1. RuWTiC in P-6m2: PET-MAD-S 1.6 (machine-learned potential) unit cell volume 101.1 Å³, number of formula units Z 2, volume per atom 12.64 Å³